Computed values

With r2SCAN+U, we obtain for In2Cr2F7 (#65) an energy above hull of 197 meV/atom, a states at Fermi level of 0.15 per eV per atom, an unenhanced Sommerfeld coefficient of 3.8 mJ/(mol K²) and a density of 5.03 g/cm³. With DFT (r2SCAN), we obtain for ZrRh6Ge3P (P-6m2) an energy above hull of 32 meV/atom, a cohesive energy of 5.59 eV/atom, a states at Fermi level of 0.45 per eV per atom, an unenhanced Sommerfeld coefficient of 11.7 mJ/(mol K²) and a density of 9.83 g/cm³. With DFT (r2SCAN), we obtain for TiMnGa2 (#123) an energy above hull of 0.0 meV/atom, a cohesive energy of 3.80 eV/atom, a states at Fermi level of 0.52 per eV per atom, an unenhanced Sommerfeld coefficient of 4.92 mJ/(mol K²) and a density of 6.75 g/cm³. Calculations on NiIr3 (#47) with DFT (r2SCAN) yield an energy above hull of 25 meV/atom, a cohesive energy of 6.49 eV/atom, a states at Fermi level of 0.89 per eV per atom, an unenhanced Sommerfeld coefficient of 8.40 mJ/(mol K²), a density of 19.7 g/cm³ and a formation energy with spin-orbit coupling of 0.004 eV/atom. Calculations on LiSnS2 (R-3m) with DFT (r2SCAN) yield an energy above hull of 97 meV/atom, a cohesive energy of 3.50 eV/atom, a states at Fermi level of 0.35 per eV per atom, an unenhanced Sommerfeld coefficient of 3.32 mJ/(mol K²), a density of 4.05 g/cm³ and a formation energy with spin-orbit coupling of -0.809 eV/atom. Calculations on HfZrRh2 (#38) with DFT (r2SCAN) yield an energy above hull of 54 meV/atom, a cohesive energy of 6.61 eV/atom, a states at Fermi level of 0.62 per eV per atom, an unenhanced Sommerfeld coefficient of 5.84 mJ/(mol K²), a density of 11.11 g/cm³ and a formation energy with spin-orbit coupling of -0.876 eV/atom. With DFT (r2SCAN), we obtain for V3Ir5 (#38) an energy above hull of 27 meV/atom, a cohesive energy of 6.76 eV/atom, a states at Fermi level of 0.53 per eV per atom, an unenhanced Sommerfeld coefficient of 9.92 mJ/(mol K²), a density of 16.79 g/cm³ and a formation energy with spin-orbit coupling of -0.554 eV/atom. With DFT (r2SCAN), we obtain for BaYSn (#129) an energy above hull of 25 meV/atom, a cohesive energy of 3.88 eV/atom, a states at Fermi level of 0.11 per eV per atom, an unenhanced Sommerfeld coefficient of 0.81 mJ/(mol K²), a density of 5.06 g/cm³ and a formation energy with spin-orbit coupling of -0.746 eV/atom. With DFT (r2SCAN), we obtain for Sc2ZrAu4Zn2 (#38) an energy above hull of 54 meV/atom, a cohesive energy of 4.03 eV/atom, a states at Fermi level of 0.60 per eV per atom, an unenhanced Sommerfeld coefficient of 12.78 mJ/(mol K²), a density of 11.03 g/cm³ and a formation energy with spin-orbit coupling of -0.690 eV/atom. With DFT (r2SCAN), we obtain for MnRuRhSi (F-43m) an energy above hull of 15 meV/atom, a cohesive energy of 5.55 eV/atom, a states at Fermi level of 0.34 per eV per atom, an unenhanced Sommerfeld coefficient of 3.24 mJ/(mol K²) and a density of 9.20 g/cm³. Calculations on Sc2Ni2Pt (#127) with DFT (r2SCAN) yield an energy above hull of 112 meV/atom, a cohesive energy of 5.32 eV/atom, a states at Fermi level of 0.60 per eV per atom, an unenhanced Sommerfeld coefficient of 7.15 mJ/(mol K²), a density of 8.64 g/cm³ and a formation energy with spin-orbit coupling of -0.700 eV/atom. With r2SCAN+U, we obtain for CaMn2PuO6 (R3) an energy above hull of 107 meV/atom, a states at Fermi level of 0.46 per eV per atom, an unenhanced Sommerfeld coefficient of 10.8 mJ/(mol K²), a density of 7.23 g/cm³ and a formation energy with spin-orbit coupling of -2.733 eV/atom. With DFT (r2SCAN), we obtain for Sr5Rh2 (C2/c) an energy above hull of 0.0 meV/atom, a cohesive energy of 3.03 eV/atom, a states at Fermi level of 0.52 per eV per atom, an unenhanced Sommerfeld coefficient of 8.54 mJ/(mol K²) and a density of 4.46 g/cm³. With DFT (r2SCAN), we obtain for HfZrIr6 (#123) an energy above hull of 1 meV/atom, a cohesive energy of 7.67 eV/atom, a states at Fermi level of 0.65 per eV per atom, an unenhanced Sommerfeld coefficient of 12.32 mJ/(mol K²), a density of 19.19 g/cm³ and a formation energy with spin-orbit coupling of -0.816 eV/atom. With r2SCAN+rVV10, we obtain for K2NaCdI6 (#1) an energy above hull of 67 meV/atom, a cohesive energy of 2.43 eV/atom, a states at Fermi level of 0.05 per eV per atom, an unenhanced Sommerfeld coefficient of 1.2 mJ/(mol K²), a density of 4.10 g/cm³ and a formation energy with spin-orbit coupling of -1.111 eV/atom. Calculations on KCuPuCl6 (#2) with r2SCAN+U+rVV10 yield an energy above hull of 58 meV/atom, a states at Fermi level of 0.55 per eV per atom, an unenhanced Sommerfeld coefficient of 11.61 mJ/(mol K²), a density of 3.64 g/cm³ and a formation energy with spin-orbit coupling of -1.801 eV/atom. With DFT (r2SCAN), we obtain for Mg3Rh2Ga2 (#166) an energy above hull of 0.0 meV/atom, a cohesive energy of 3.65 eV/atom, a states at Fermi level of 0.43 per eV per atom, an unenhanced Sommerfeld coefficient of 7.07 mJ/(mol K²) and a density of 6.08 g/cm³. With DFT (r2SCAN), we obtain for HfRhCuSn (F-43m) an energy above hull of 53 meV/atom, a cohesive energy of 5.27 eV/atom, a states at Fermi level of 0.24 per eV per atom, an unenhanced Sommerfeld coefficient of 2.28 mJ/(mol K²), a density of 11.68 g/cm³ and a formation energy with spin-orbit coupling of -0.524 eV/atom. With DFT (r2SCAN), we obtain for Ni15PdZn4 (#123) an energy above hull of 62 meV/atom, a cohesive energy of 4.06 eV/atom, a states at Fermi level of 0.82 per eV per atom, an unenhanced Sommerfeld coefficient of 38.6 mJ/(mol K²) and a density of 9.30 g/cm³. With DFT (r2SCAN), we obtain for CaPt3Al5 (#63) an energy above hull of 85 meV/atom, a cohesive energy of 5.07 eV/atom, a states at Fermi level of 0.35 per eV per atom, an unenhanced Sommerfeld coefficient of 7.47 mJ/(mol K²), a density of 7.67 g/cm³ and a formation energy with spin-orbit coupling of -0.939 eV/atom. With DFT (r2SCAN), we obtain for Dy2Rh3Si5 (#15) an energy above hull of 0.0 meV/atom, a states at Fermi level of 0.37 per eV per atom, an unenhanced Sommerfeld coefficient of 8.8 mJ/(mol K²) and a density of 7.94 g/cm³. Calculations on Y6CoS5 (#12) with DFT (r2SCAN) yield an energy above hull of 0.0 meV/atom, a cohesive energy of 5.60 eV/atom, a states at Fermi level of 0.32 per eV per atom, an unenhanced Sommerfeld coefficient of 9.1 mJ/(mol K²) and a density of 4.80 g/cm³. With DFT (r2SCAN), we obtain for Hf2TiPt (P4/mmm) an energy above hull of 78 meV/atom, a cohesive energy of 6.36 eV/atom, a states at Fermi level of 0.57 per eV per atom, an unenhanced Sommerfeld coefficient of 5.40 mJ/(mol K²), a density of 13.2 g/cm³ and a formation energy with spin-orbit coupling of -0.590 eV/atom. With DFT (r2SCAN), we obtain for La3Ag2 (#139) an energy above hull of 7 meV/atom, a cohesive energy of 3.72 eV/atom, a states at Fermi level of 0.95 per eV per atom, an unenhanced Sommerfeld coefficient of 11.15 mJ/(mol K²) and a density of 6.99 g/cm³. Calculations on Ti3MoB4 (#6) with DFT (r2SCAN) yield an energy above hull of 0.0 meV/atom, a cohesive energy of 6.44 eV/atom, a states at Fermi level of 0.39 per eV per atom, an unenhanced Sommerfeld coefficient of 7.44 mJ/(mol K²) and a density of 5.64 g/cm³. Calculations on Hf3Mo2Zn (#65) with DFT (r2SCAN) yield an energy above hull of 81 meV/atom, a cohesive energy of 5.41 eV/atom, a states at Fermi level of 0.83 per eV per atom, an unenhanced Sommerfeld coefficient of 11.70 mJ/(mol K²), a density of 12.12 g/cm³ and a formation energy with spin-orbit coupling of -0.108 eV/atom. With DFT (r2SCAN), we obtain for Ni6InSb (#25) an energy above hull of 40 meV/atom, a cohesive energy of 4.19 eV/atom, a states at Fermi level of 0.60 per eV per atom, an unenhanced Sommerfeld coefficient of 11.28 mJ/(mol K²), a density of 9.75 g/cm³ and a formation energy with spin-orbit coupling of -0.085 eV/atom. Calculations on La5RhS4 (I4/mmm) with r2SCAN+rVV10 yield an energy above hull of 37 meV/atom, a cohesive energy of 6.02 eV/atom, a states at Fermi level of 0.60 per eV per atom, an unenhanced Sommerfeld coefficient of 14.3 mJ/(mol K²) and a density of 6.04 g/cm³. Calculations on Sr2Ca5Sn3N2 (Cmmm) with DFT (r2SCAN) yield an energy above hull of 10 meV/atom, a cohesive energy of 3.68 eV/atom, a states at Fermi level of 0.09 per eV per atom, an unenhanced Sommerfeld coefficient of 2.4 mJ/(mol K²), a density of 4.13 g/cm³ and a formation energy with spin-orbit coupling of -0.903 eV/atom. With DFT (r2SCAN), we obtain for RuV3S6 (#182) an energy above hull of 118 meV/atom, a cohesive energy of 4.81 eV/atom, a states at Fermi level of 0.23 per eV per atom, an unenhanced Sommerfeld coefficient of 5.5 mJ/(mol K²) and a density of 4.69 g/cm³. With r2SCAN+rVV10, we obtain for Bi2Cu2ScO4Te2 (#139) an energy above hull of 25 meV/atom, a cohesive energy of 4.52 eV/atom, a states at Fermi level of 0.16 per eV per atom, an unenhanced Sommerfeld coefficient of 4.1 mJ/(mol K²), a density of 7.93 g/cm³ and a formation energy with spin-orbit coupling of -1.356 eV/atom. With DFT (r2SCAN), we obtain for Ba4Zn3Si5 (#187) an energy above hull of 43 meV/atom, a cohesive energy of 3.44 eV/atom, a states at Fermi level of 0.39 per eV per atom, an unenhanced Sommerfeld coefficient of 11.0 mJ/(mol K²) and a density of 4.62 g/cm³.